r2SCAN gives GaO (Pbca) a shear modulus of 49 GPa and a Young's modulus of 124 GPa. r2SCAN gives Ba₈IrIn₂ (C2/m) a calculated band gap with spin-orbit coupling of 0.00 eV. r2SCAN predicts that Mg₈Ga₂Si (C2/m) has a volume of 20.3 Å³ per atom. r2SCAN gives Y6NSe3S2 (C2/m) an interband ε2 (0.5 eV) of 28, an interband ε2 (0.75 eV) of 54, an interband ε2 (1 eV) of 20, an interband ε2 (1.25 eV) of 11, an interband ε2 (1.5 eV) of 12 and an interband ε2 (2 eV) of 6.9.